{"compound": "MoP", "space_group": "P-6m2", "method": "HSE12s", "unit cell volume (Z = 1) [Å³]": 27.94, "volume per atom [Å³]": 13.97}
{"compound": "BaTiN2", "space_group": "Pbca", "method": "r²SCAN+rVV10", "cell volume (Z = 8) [Å³]": 566.4}
{"compound": "Cr2Se2BrCl", "space_group": "P3m1", "method": "r²SCAN+rVV10", "unit cell volume [Å³]": 132.7, "number of formula units Z": 1}
{"compound": "SnHg2TeSSe", "space_group": "P2_1", "method": "r2SCAN meta-GGA", "unit cell volume [Å³]": 391.6, "number of formula units Z": 2}
{"compound": "tetragonal TlSe", "method": "r²SCAN+D4", "cell volume V (16 atoms) [Å³]": 471.5}
{"compound": "garnet-type Co3Al2Si3O12", "method": "r²SCAN+U", "cell volume (160 atoms) [Å³]": 1504, "volume per atom [Å³]": 9.400}
{"compound": "HfGe3O8", "space_group": "Cmmm", "method": "r²SCAN+rVV10", "volume of the conventional unit cell (24 atoms) [Å³]": 242.9}
{"compound": "RbSc3In3(NO2)F20", "space_group": "P-1", "method": "r2SCAN meta-GGA", "volume of the unit cell (30 atoms) [Å³]": 462.3}
{"compound": "PbCd2ZnSe4", "space_group": "Pm", "method": "BEEF-vdW", "cell volume [Å³]": 245.4, "number of formula units Z": 1}
{"compound": "Li2Mn2PAs", "space_group": "P4mm", "method": "DFT (PBE)", "cell volume V (6 atoms) [Å³]": 93.44}
{"compound": "BaRuO4", "space_group": "P2_1", "method": "r2SCAN meta-GGA", "unit cell volume [Å³]": 188.0, "number of formula units Z": 2}
{"compound": "Ca7Cu3", "space_group": "P6_3mc", "method": "r2SCAN meta-GGA", "unit cell volume (20 atoms) [Å³]": 611.4}
{"compound": "Cs2MnCl5", "space_group": "P4/mmm", "method": "r²SCAN+U", "conventional cell volume [Å³]": 271.4, "number of formula units Z": 1}
{"compound": "Ca2Au2Ga", "space_group": "C2/m", "method": "r2SCAN meta-GGA", "cell volume V (Z = 4) [Å³]": 465.2, "volume per atom [Å³]": 23.26}
{"compound": "Cr5Pt", "space_group": "Cmmm", "method": "r2SCAN meta-GGA", "remark": "doubtful", "unit-cell volume (12 atoms) [Å³]": 166.4}
{"compound": "Ca4SnO6", "space_group": "R-3c", "method": "HSE06 hybrid DFT", "cell volume (hexagonal axes) [Å³]": 888.4, "number of atoms in the cell": 66}